First-principles data

r²SCAN+rVV10 run on hexagonal K2ScTe2F [P63/mmc] finished: mass per unit volume = 3.92 g/cm³, cohesive energy = 3.90 eV atom⁻¹
PBEsol run on NaTl2Bi [P4/mmm] finished: mass per unit volume = 9.45 g/cm³, density of states at the Fermi level = 0.63 per eV per atom
optB86b-vdW run on tetragonal Na2TlAgBr4 [P4/mmm] finished: mass per unit volume = 4.89 g/cm³, formation energy ΔE_cp relative to the most competing phases = 80 meV atom⁻¹
PBE run on triclinic Re3S2I3Br2 [P-1], spin-paired calculation finished: mass per unit volume = 5.16 g/cm³, cohesive energy = 4.05 eV atom⁻¹
r2SCAN run on Na2CuSbS4 [I-42m] finished: mass per unit volume = 3.54 g/cm³, formation energy ΔE_cp relative to the most competing phases = 114 meV atom⁻¹, cohesive energy = 3.18 eV atom⁻¹
r²SCAN+rVV10 run on cubic Pa3Ni3Sb4 [I-43d], spin-paired calculation finished: mass per unit volume = 11.03 g/cm³, cohesive energy = 5.35 eV atom⁻¹, density of states at the Fermi level = 1.40 per eV per atom
PBE run on AgSnF8 [C2/m] finished: mass per unit volume = 3.85 g/cm³, formation energy ΔE_cp relative to the most competing phases = 43 meV atom⁻¹, cohesive energy = 3.04 eV atom⁻¹
r²SCAN+rVV10 run on rock-salt BaSe [Fm-3m] finished: mass per unit volume = 4.98 g/cm³, formation energy ΔE_cp relative to the most competing phases = -340 meV atom⁻¹, cohesive energy = 4.86 eV atom⁻¹ [lab value: density = 5.02 g/cm³ (cubic, 298 K), cohesive energy = 186 kcal/mol (six-coordinate structure)]
r2SCAN run on tetragonal Li2TiF6 [P42/mnm] finished: mass per unit volume = 3.08 g/cm³, cohesive energy = 4.96 eV atom⁻¹
r2SCAN run on monoclinic Li2NiF4 [P2] finished: mass per unit volume = 3.57 g/cm³, formation energy ΔE_cp relative to the most competing phases = 39 meV atom⁻¹, cohesive energy = 4.36 eV atom⁻¹ [lab value: Li2NiF4 (inverse spinel, Fd-3m): density = 3.44 g/cm³]
r²SCAN+rVV10 run on cubic PrMgPb6 [Fm-3m] finished: mass per unit volume = 10.11 g/cm³, density of states at the Fermi level = 0.75 per eV per atom
r2SCAN run on monoclinic Y2Po3O9 [C2] finished: mass per unit volume = 7.68 g/cm³, formation energy ΔE_cp relative to the most competing phases = 28 meV atom⁻¹, cohesive energy = 4.95 eV atom⁻¹
r²SCAN+rVV10 run on Cs2LiScCl6 [Fm-3m] finished: mass per unit volume = 3.35 g/cm³, formation energy ΔE_cp relative to the most competing phases = -21 meV atom⁻¹, cohesive energy = 3.99 eV atom⁻¹
r2SCAN run on triclinic Y4Th3O12 [P-1] finished: mass per unit volume = 7.17 g/cm³, formation energy ΔE_cp relative to the most competing phases = 73 meV atom⁻¹, cohesive energy = 7.55 eV atom⁻¹
r2SCAN run on Ca3Fe2O6 [I4/mmm] finished: mass per unit volume = 4.01 g/cm³, formation energy ΔE_cp relative to the most competing phases = 31 meV atom⁻¹, cohesive energy = 5.50 eV atom⁻¹
r2SCAN run on cubic Cs2KSb [F-43m] finished: mass per unit volume = 3.95 g/cm³, formation energy ΔE_cp relative to the most competing phases = 19 meV atom⁻¹, cohesive energy = 1.73 eV atom⁻¹
r²SCAN+rVV10 run on rhombohedral CsGeF3 [R3m] finished: mass per unit volume = 4.29 g/cm³, formation energy ΔE_cp relative to the most competing phases = 107 meV atom⁻¹, cohesive energy = 4.15 eV atom⁻¹
r2SCAN run on tetragonal RbBF4 [I41/amd] finished: mass per unit volume = 3.22 g/cm³, formation energy ΔE_cp relative to the most competing phases = -288 meV atom⁻¹, cohesive energy = 4.96 eV atom⁻¹
PBE run on MnCo6ZnH2 [Fm-3m] finished: mass per unit volume = 8.45 g/cm³, formation energy ΔE_cp relative to the most competing phases = 74 meV atom⁻¹, cohesive energy = 3.91 eV atom⁻¹, density of states at the Fermi level = 1.18 per eV per atom
PBE run on rhombohedral Fe5CuSe6 [R-3] finished: mass per unit volume = 7.069 g/cm³, mean nearest-neighbour distance = 2.463 Å, lattice constant a = 6.588 Å, lattice constant c = 15.31 Å, mean bond length between the Fe site and its 8 nearest neighbours = 2.531 Å
r2SCAN run on tetragonal YTl2 [I41/amd] finished: mass per unit volume = 10.29 g/cm³, formation energy ΔE_cp relative to the most competing phases = 11 meV atom⁻¹, cohesive energy = 3.13 eV atom⁻¹, density of states at the Fermi level = 0.58 per eV per atom
r2SCAN run on tetragonal NdTiGe [P4/nmm] finished: mass per unit volume = 6.46 g/cm³, formation energy ΔE_cp relative to the most competing phases = 8 meV atom⁻¹, density of states at the Fermi level = 0.73 per eV per atom
r2SCAN run on Y2In [P63/mmc] finished: mass per unit volume = 5.70 g/cm³, formation energy ΔE_cp relative to the most competing phases = -2 meV atom⁻¹, cohesive energy = 4.04 eV atom⁻¹
r²SCAN+U run on FeSbO4 [P21212] finished: mass per unit volume = 6.14 g/cm³, formation energy ΔE_cp relative to the most competing phases = 5 meV atom⁻¹ [lab value: FeSbO4 (rutile, P42/mnm): density = 6 g/cm³ (powder)]